First-principles data

| Compound | Symmetry | Case | Method | Result |
|---|---|---|---|---|
| MgZnO2 | I-42d | - | r2SCAN | ΔEf -2.24 eV/atom |
| LaBi | Fm-3m | electrons | HSE06 + SOC | absolute Seebeck coefficient S(T = 300 K) at doping level N = 1e+18 cm⁻³ -10 μV/K; absolute Seebeck coefficient S(T = 300 K) at doping level N = 1e+19 cm⁻³ -10 μV/K; absolute Seebeck coefficient S(T = 300 K) at doping level N = 1e+20 cm⁻³ -11 μV/K; absolute Seebeck coefficient S(T = 300 K) at doping level N = 1e+21 cm⁻³ -12 μV/K |